Computed values

Within DFT (r2SCAN), tetragonal O4 Pb1 Pd2 [I4$_1$/a] is found to have a field gradient Vzz (Pb) of 18.2 ×10²¹ V/m², a field gradient's asymmetry (Pb) of 0.00, a field gradient Vzz (O) of -3.37 ×10²¹ V/m², a field gradient's asymmetry (O) of 0.61, a quadrupole coupling size (O) of 2.09 MHz and a highest NQR line (O) of 0.588 MHz.
Within DFT (r2SCAN), MgAu6Ge [I4/mmm] is found to have a field gradient Vzz (Mg) of -0.84 ×10²¹ V/m², a field gradient's asymmetry (Mg) of 0.00, a quadrupole coupling size (Mg) of 4.07 MHz, a highest NQR line (Mg) of 1.22 MHz, a field gradient Vzz (Ge) of -3.26 ×10²¹ V/m² and a field gradient's asymmetry (Ge) of 0.00.
triclinic C$_{11}$H$_{14}$N$_4$O$_9$Zn [P$\bar{1}$] was studied in r²SCAN+rVV10, where its field gradient Vzz (Zn) equals -4.98 ×10²¹ V/m², its field gradient's asymmetry (Zn) equals 0.78, its quadrupole coupling size (Zn) equals 14.7 MHz and its highest NQR line (Zn) equals 4.04 MHz.
Within DFT (r2SCAN), orthorhombic Ru1 Y3 [Pnma] is found to have a field gradient Vzz (Ru) of 6.02 ×10²¹ V/m², a field gradient's asymmetry (Ru) of 0.21, a quadrupole coupling size (Ru) of 66.9 MHz and a highest NQR line (Ru) of 19.9 MHz.
Cs2PoBr6 [Fm-3m] was studied in r²SCAN+rVV10, where its field gradient Vzz (Cs) equals 0.00 ×10²¹ V/m², its field gradient Vzz (Po) equals 0.00 ×10²¹ V/m², its field gradient Vzz (Br) equals 32.6 ×10²¹ V/m², its field gradient's asymmetry (Br) equals 0.00, its quadrupole coupling size (Br) equals 243 MHz and its highest NQR line (Br) equals 122 MHz.
Within r²SCAN+U, trigonal Ag1 Cl6 Li1 Mn1 [P$\bar{3}$1c] is found to have a field gradient Vzz (Li) of 0.011 ×10²¹ V/m², a field gradient's asymmetry (Li) of 0.00, a quadrupole coupling size (Li) of 0.010 MHz, a highest NQR line (Li) of 0.005 MHz, a field gradient Vzz (Ag) of -1.75 ×10²¹ V/m² and a field gradient's asymmetry (Ag) of 0.00.
Within r²SCAN+U+rVV10, triclinic Co1 Cu2 F8 [P$\bar{1}$] is found to have a field gradient Vzz (Cu) of 14.6 ×10²¹ V/m², a field gradient's asymmetry (Cu) of 0.48, a quadrupole coupling size (Cu) of 77.6 MHz, a highest NQR line (Cu) of 40.3 MHz, a field gradient Vzz (Co) of 19.0 ×10²¹ V/m² and a field gradient's asymmetry (Co) of 0.54.
monoclinic Ag2 Mg3 Y2 [C2/m] was studied in DFT (r2SCAN), where its field gradient Vzz (Y) equals 1.88 ×10²¹ V/m², its field gradient's asymmetry (Y) equals 0.02, its field gradient Vzz (Ag) equals -5.23 ×10²¹ V/m² and its field gradient's asymmetry (Ag) equals 0.81.
Within r²SCAN+rVV10, C14H13BrCl2N2O2PtS [P-1] is found to have a field gradient Vzz (S) of -8.57 ×10²¹ V/m², a field gradient's asymmetry (S) of 0.59, a quadrupole coupling size (S) of 14.4 MHz, a highest NQR line (S) of 7.60 MHz, a field gradient Vzz (Br) of 71.6 ×10²¹ V/m² and a field gradient's asymmetry (Br) of 0.13.
Within DFT (r2SCAN), Mg2Ru2Sn [P4/mbm] is found to have a field gradient Vzz (Mg) of 1.97 ×10²¹ V/m², a field gradient's asymmetry (Mg) of 0.55, a quadrupole coupling size (Mg) of 9.46 MHz, a highest NQR line (Mg) of 2.70 MHz, a field gradient Vzz (Ru) of 7.59 ×10²¹ V/m² and a field gradient's asymmetry (Ru) of 0.17.
Within DFT (r2SCAN), V2WMo [P4/mmm] is found to have a field gradient Vzz (Mo) of -1.10 ×10²¹ V/m², a field gradient's asymmetry (Mo) of 0.00, a quadrupole coupling size (Mo) of 0.586 MHz and a highest NQR line (Mo) of 0.176 MHz.
orthorhombic ruthenium disulfide [Pnnm] was studied in DFT (r2SCAN), where its field gradient Vzz (Ru) equals 4.56 ×10²¹ V/m², its field gradient's asymmetry (Ru) equals 0.81, its quadrupole coupling size (Ru) equals 50.8 MHz, its highest NQR line (Ru) equals 13.9 MHz, its field gradient Vzz (S) equals 15.6 ×10²¹ V/m² and its field gradient's asymmetry (S) equals 0.18.